DFT results

[the RPA on the bulk modulus (on r²SCAN's orbitals)] Cu2 Ge2 Y1 [I4/mmm, tetragonal]: RPA bulk modulus = 113.6 GPa
[r2SCAN meta-GGA] Mn2Fe4GeSi [R-3m]: 3d orbital population per Mn atom (occupied states) = 5.8, mean energy of the filled manganese 3d states measured from the Fermi level = -2.54 eV, 3d orbital population per Fe atom (occupied states) = 6.9, mean energy of the filled iron 3d states measured from the Fermi level = -2.43 eV, 4s orbital population per Ge atom (occupied states) = 1.4, mean energy of the filled germanium 4s states measured from the Fermi level = -10.18 eV
[r²SCAN+rVV10] C14H13F3O5 [P-1, triclinic]: closest H–O contact distance = 0.98 Å, closest C–H contact distance = 1.08 Å, closest C–O contact distance = 1.21 Å, closest C–F contact distance = 1.33 Å, shortest C–C bond length = 1.39 Å
[r2SCAN meta-GGA] Ni5 Pt6 Si1 [Cmmm, orthorhombic]: atomic volume = 13.1 Å³/atom
[r2SCAN meta-GGA] FeCo3Al2 [P4/mmm]: incompressibility = 189 GPa
[PET-OMat-S (machine-learned potential)] As1 Fe1 Mn2 [F-43m, cubic], +1% biaxial strain in the (110) plane: strain energy = 2.013 meV atom⁻¹, mean in-plane stress σ∥ (positive = tensile) = 2.757 GPa
[r2SCAN meta-GGA] (001)-oriented Al1 Lu2 Ru1 surface [P4/mmm, tetragonal]: surface formation energy = 1.38 J m⁻²
[r²SCAN+rVV10] Ca1 Pb1 Te2 [R-3m, rhombohedral]: calculated density = 6.25 g cm⁻³, E_hull (compound itself excluded from the hull) = 25 meV atom⁻¹, cohesive energy = 3.76 eV per atom
[r2SCAN meta-GGA] Fe2 Ga3 [P-3m1, trigonal]: ⟨V_Bader⟩(Fe) = 12.5 Å3, ⟨V_Bader⟩(Ga) = 16.2 Å3
[DFT-LDA] TiS [P-6m2], +0.75% shear strain between [1-100] and [0001]: lowest optical phonon frequency at Γ (imaginary shown as negative) = 353.0 cm^-1
[r2SCAN meta-GGA] Mg5InAl [P4/mmm]: C_abs/V of a small sphere in water (400–700 nm) = 7.8 μm²/μm³, C_abs/V of a small sphere in water (700–1350 nm) = 2.8 μm²/μm³
[r2SCAN meta-GGA] Y2MgSn9 [P4/mmm]: closest Mg–Sn contact distance = 3.27 Å, shortest Sn–Sn bond length = 3.27 Å, closest Y–Sn contact distance = 3.27 Å